## orthorhombic AlAs2Na3 [Ibam], mobile holes (h⁺)
HSE06 + SOC results
Seebeck coefficient at 600 K (doping 1e+18 per cm³): 730 μV/K
Seebeck coefficient at 600 K (doping 1e+19 per cm³): 531 μV/K
Seebeck coefficient at 600 K (doping 1e+20 per cm³): 334 μV/K
Seebeck coefficient at 600 K (doping 1e+21 per cm³): 145 μV/K

## zinc-blende ZnS [F-43m], holes
HSE06 + SOC results
Seebeck coefficient at 600 K (doping 1e+18 per cm³): 678 μV/K
Seebeck coefficient at 600 K (doping 1e+19 per cm³): 480 μV/K
Seebeck coefficient at 600 K (doping 1e+20 per cm³): 286 μV/K
Seebeck coefficient at 600 K (doping 1e+21 per cm³): 117 μV/K

## monoclinic FO3Tc [P21/c], mobile holes (h⁺)
r2SCAN + SOC results
remark: The holes are so heavy that they may hop rather than move in bands, which the calculation assumes
Seebeck coefficient at 600 K (doping 1e+18 per cm³): 830 μV/K
Seebeck coefficient at 600 K (doping 1e+19 per cm³): 631 μV/K
Seebeck coefficient at 600 K (doping 1e+20 per cm³): 433 μV/K
Seebeck coefficient at 600 K (doping 1e+21 per cm³): 236 μV/K

## VBO4 [I-4], electrons
HSE06 + SOC results
Seebeck coefficient at 600 K (doping 1e+18 per cm³): -838 μV/K
Seebeck coefficient at 600 K (doping 1e+19 per cm³): -640 μV/K
Seebeck coefficient at 600 K (doping 1e+20 per cm³): -442 μV/K
Seebeck coefficient at 600 K (doping 1e+21 per cm³): -247 μV/K

## Ba2OTe [P4/nmm], electrons
HSE06 + SOC results
Seebeck coefficient at 600 K (doping 1e+18 per cm³): -475 μV/K
Seebeck coefficient at 600 K (doping 1e+19 per cm³): -280 μV/K
Seebeck coefficient at 600 K (doping 1e+20 per cm³): -111 μV/K

## spinel MgSc2Se4 [Fd-3m], electron transport
HSE06 + SOC results
Seebeck coefficient at 600 K (doping 1e+18 per cm³): -490 μV/K
Seebeck coefficient at 600 K (doping 1e+19 per cm³): -296 μV/K
Seebeck coefficient at 600 K (doping 1e+20 per cm³): -135 μV/K
Seebeck coefficient at 600 K (doping 1e+21 per cm³): -79 μV/K

## SbB2O4F [P32], holes
HSE06 + SOC results
Seebeck coefficient at 600 K (doping 1e+18 per cm³): 749 μV/K
Seebeck coefficient at 600 K (doping 1e+19 per cm³): 551 μV/K
Seebeck coefficient at 600 K (doping 1e+20 per cm³): 354 μV/K
Seebeck coefficient at 600 K (doping 1e+21 per cm³): 165 μV/K

## α-F2HK, electron transport
HSE06 + SOC results
Seebeck coefficient at 600 K (doping 1e+18 per cm³): -510 μV/K
Seebeck coefficient at 600 K (doping 1e+19 per cm³): -314 μV/K
Seebeck coefficient at 600 K (doping 1e+20 per cm³): -136 μV/K